DFT results

With PBEsol, we obtain for Nb2RuB2 [P4/mnc] a net magnetic moment of 0.00 μB/formula unit.